{"formula": "Mn4Ru2Al3Ga3", "sg": "I4/mmm", "xc": "optB88-vdW", "remark": "another spin order may be lower", "total spin moment [μB per formula unit]": 10.12}
{"formula": "BaCr2O4", "sg": "Imma", "xc": "GGA-PBEsol", "remark": "not the ground state", "total spin moment [μB per formula unit]": 0.00}
{"formula": "CeOsGa", "sg": "C2/m", "xc": "r²SCAN", "total spin moment [μB per formula unit]": 0.00}
{"formula": "In2TeSe4", "sg": "I4/m", "xc": "r²SCAN+rVV10", "total spin moment [μB per formula unit]": 0.00}
{"formula": "copper(I) azide", "sg": "I4_1/amd", "xc": "r²SCAN+rVV10", "total spin moment [μB per formula unit]": 0.00}
{"formula": "Cs2Ag2UTe4", "sg": "C2/m", "xc": "r²SCAN+rVV10", "total spin moment [μB per formula unit]": 2.00}
{"formula": "Co9CuPd2", "sg": "Immm", "xc": "HSE12s", "remark": "doubtful: the cell isn't fully relaxed; another spin order may be lower", "total spin moment [μB per formula unit]": 21.33}
{"formula": "CoNbCl6", "sg": "P312", "xc": "r²SCAN+U", "remark": "the magnetic order is undecided", "total spin moment [μB per formula unit]": 0.00}
{"formula": "CsRb4GeAs3", "sg": "Pnma", "xc": "HSE", "total spin moment [μB per formula unit]": 0.00}
{"formula": "Gd3BrCl5", "sg": "P-3m1", "xc": "r²SCAN+rVV10", "total spin moment [μB per formula unit]": 24.00}
{"formula": "LiLa4AlO8", "sg": "Cmmm", "xc": "HSE", "total spin moment [μB per formula unit]": 0.00}
{"formula": "CsAg2CeCl6", "sg": "R-3", "xc": "r²SCAN+U", "total spin moment [μB per formula unit]": 1.0}
{"formula": "CaPbRu2O6", "sg": "I-42m", "xc": "GGA-PBE", "remark": "another spin order may be lower", "total spin moment [μB per formula unit]": 3.35}
{"formula": "Ni8MnO9", "sg": "P-31m", "xc": "r²SCAN+U", "total spin moment [μB per formula unit]": 0.00}
{"formula": "CoIr2S5", "sg": "P2_1/m", "xc": "r²SCAN+rVV10", "total spin moment [μB per formula unit]": 0.00}
{"formula": "CrNiF6", "sg": "R-3", "xc": "DFT-LDA", "total spin moment [μB per formula unit]": 0.00}
{"formula": "SrCo2Ge2", "sg": "I4/mmm", "xc": "r²SCAN", "total spin moment [μB per formula unit]": 0.00}
{"formula": "Mg4MnTe4Se", "sg": "I-4", "xc": "r²SCAN+rVV10", "total spin moment [μB per formula unit]": 0.00}
{"formula": "Ag6Al7O12", "sg": "P-31m", "xc": "r²SCAN", "total spin moment [μB per formula unit]": 0.00}
{"formula": "Lu2CoTiO6", "sg": "Fm-3m", "xc": "HSE", "remark": "doubtful: the run may have ended in a false, metastable or unconverged electronic or spin state; another spin order may be lower", "total spin moment [μB per formula unit]": 0.95}
{"formula": "gasparite-(La) (lanthanum arsenate)", "xc": "r²SCAN+rVV10", "total spin moment [μB per formula unit]": 0.00}
{"formula": "Ac5Rh2O12", "sg": "C2/m", "xc": "r²SCAN", "remark": "the magnetic order is undecided", "total spin moment [μB per formula unit]": 3.00}
{"formula": "Ag2CdSe2", "sg": "P2_1", "xc": "r²SCAN+rVV10", "total spin moment [μB per formula unit]": 0.00}
{"formula": "Ni2V4O13", "sg": "C2/m", "xc": "r²SCAN+U", "total spin moment [μB per formula unit]": 0.00}
{"formula": "Mg3CoPt12", "sg": "P4/mmm", "xc": "r²SCAN", "total spin moment [μB per formula unit]": 0.00}
{"formula": "K2Ir3O8", "sg": "C2/m", "xc": "r²SCAN", "total spin moment [μB per formula unit]": 0.00}
{"formula": "Cs2InCrCl6", "sg": "Fm-3m", "xc": "MVS", "remark": "not the ground state", "total spin moment [μB per formula unit]": 3.0}
{"formula": "InCrS3", "sg": "Cmc2_1", "xc": "MS1", "remark": "other calculations of this phase find no net moment", "total spin moment [μB per formula unit]": 3.0}
{"formula": "Mn5SnO12", "sg": "C2/m", "xc": "r²SCAN+U+rVV10", "total spin moment [μB per formula unit]": 15.00}
{"formula": "CaCuFe4O8", "sg": "R3m", "xc": "GGA-PBE", "remark": "another spin order may be lower", "total spin moment [μB per formula unit]": 5.13}
{"formula": "Li3Cu2P2", "sg": "P-4m2", "xc": "r²SCAN", "total spin moment [μB per formula unit]": 0.00}
{"formula": "PbNpZrO6", "sg": "P-31c", "xc": "r²SCAN", "total spin moment [μB per formula unit]": 1.00}